DFT results

r2SCAN run on monoclinic Zn9Ni3Zr in No. 12 finished: R at λ = 450 nm = 52 %, R at λ = 550 nm = 53 %, R at λ = 633 nm = 57 %, R at λ = 650 nm = 58 %
r2SCAN+rVV10 run on orthorhombic Pb2Sb2S5 in No. 62 finished: stiffness matrix element C44 = 18.3 GPa, stiffness matrix element C55 = 13.4 GPa, stiffness matrix element C66 = 13.3 GPa
r2SCAN run on orthorhombic IrNb2Ti in No. 40 finished: B0 = 218 GPa
r2SCAN run on tetragonal AuIrMg2 in No. 123 finished: main component Vzz of the EFG tensor at Mg = 0.54 ×10²¹ V/m², asymmetry parameter of the electric field gradient at Mg = 0.00, unsigned quadrupole coupling constant (QCC) of Mg = 2.61 MHz, highest Mg NQR frequency = 0.783 MHz
r2SCAN + SOC run on tetragonal MoIn2O6 in No. 136 (remark: The undoped crystal's own electrons and holes change the coefficient by 10 μV/K or more up to 10¹⁸ per cm³ at 900 K, and the second set's often at heavier doping and lower temperature too. Those values hang on the gap, and on giving electrons and holes the same relaxation time. r2SCAN usually makes a gap too narrow. HSE06 gives these bands a gap of 2.32 eV) finished: undoped thermopower S at 900 K with relaxation time inversely proportional to the DOS = -720 μV/K
r2SCAN run on orthorhombic FeTm2C4 in No. 72 finished: atomic volume = 12.3 Å^3/atom
r2SCAN run on Ba3CdNb2O9 in P-3m1 finished: calculated bandgap = 3.50 eV
r2SCAN run on PuRh2Au in P4/mmm finished: main component Vzz of the EFG tensor at Rh = -8.00 ×10²¹ V/m²
r2SCAN run on SrPtZn2Ga in Imm2 finished: real part ε1 of the complex permittivity for 633 nm light = -9.8, imaginary part of the dielectric function at 633 nm = 12
r2SCAN+U and HSE06 run on monoclinic SrVAs2O8 in No. 12 (remark: has imaginary modes) finished: ε∞ = 3.51, RI = 1.87, birefringence = 0.116, normal-incidence reflectance below the band gap = 0.092, electronic polarizability volume = 17.7 Å³ per formula unit, maximum polar LO phonon wavenumber = 947 cm⁻¹
r2SCAN+rVV10 run on orthorhombic AgY2RbTe4 in No. 63 finished: mean Bader charge on rubidium atoms = 0.78 e, mean Bader charge on silver atoms = 0.02 e, mean Bader charge on yttrium atoms = 1.88 e, mean Bader charge on tellurium atoms = -1.14 e
PBEsol run on USbAsO6, sheet (remark: doubtful) finished: ionisation energy = 6.31 eV